Simulation summary

ZrAuZn (Amm2) by SevenNet-0 (machine-learned potential) -> maximum zone-centre phonon frequency ω_max of the modelled cell 195.9 cm-1
Hf₂TiTe₃H₆ (Cm, #8) by r²SCAN -> maximum zone-centre phonon frequency ω_max of the modelled cell 1315 cm-1, mixing enthalpy with respect to R3m HfTeH₂ and R3m TiTeH₂ 8.331 meV per atom
In₂Ga₂PAs₃ (Fmm2, #42) by HSE -> maximum zone-centre phonon frequency ω_max of the modelled cell 330.5 cm-1
wurtzite BAs (P63mc) by r²SCAN -> maximum zone-centre phonon frequency ω_max of the modelled cell 710.6 cm-1
dialuminum trisulfide (Al₂S₃) (I4₁md, #109) by HSE -> maximum zone-centre phonon frequency ω_max of the modelled cell 544.5 cm-1
Mg₄NbSO₄ (I4/m, #87) by MACE-MPA-0 (machine-learned potential) -> maximum zone-centre phonon frequency ω_max of the modelled cell 474.5 cm-1, mixing enthalpy with respect to I4/m Mg₄NbO₅ and I4/m Mg₄NbS₅ 153.6 meV per atom
Ag₂In₂SeSTe₂ (P1, #1) by HSE -> maximum zone-centre phonon frequency ω_max of the modelled cell 294.6 cm-1, mixing enthalpy with respect to Cc AgInSTe and Cc AgInSeTe 0.392 meV per atom
NaBaAgSnTe₄ (I4̄, #82) by PET-OMAD-S (machine-learned potential) -> maximum zone-centre phonon frequency ω_max of the modelled cell 182.3 cm-1
K₂Lu₄TaNbO₁₂ (Cm, #8) by r²SCAN -> maximum zone-centre phonon frequency ω_max of the modelled cell 815.3 cm-1, mixing enthalpy with respect to C2/m KLu₂NbO₆ and C2/m KLu₂TaO₆ 0.006 meV per atom
K2SCl4IBr (I4) by PET-OMAD-S (machine-learned potential) -> maximum zone-centre phonon frequency ω_max of the modelled cell 334.2 cm-1, mixing enthalpy with respect to I4/m K₂SCl₄Br₂ and I4/m K₂SCl₄I₂ 3.436 meV per atom
ordered Sn₀.₂Si₀.₈ (C2/m, #12) by GGA-PBEsol -> maximum zone-centre phonon frequency ω_max of the modelled cell 486.7 cm-1
SnPb5S3Te2Se (Cm) by PET-OMat-S (machine-learned potential) -> maximum zone-centre phonon frequency ω_max of the modelled cell 192.8 cm-1, mixing enthalpy with respect to Cm SnPb₅S₃Te₃ and Cm SnPb₅S₃Se₃ -1.753 meV per atom
CSi₃ (Cm, #8) by PET-OMAD-S (machine-learned potential) -> maximum zone-centre phonon frequency ω_max of the modelled cell 742.5 cm-1
Sr3CaS4 (Cmmm) by GGA-PBEsol -> maximum zone-centre phonon frequency ω_max of the modelled cell 258.6 cm-1